crystal & symmetry & theory & volume of the unit cell [Å³] & number of atoms in the cell & volume per atom [Å³] \\
\hline
Sn2Pb2P2BrCl & P2/m & r²SCAN & 222.2 & 8 & 27.77 \\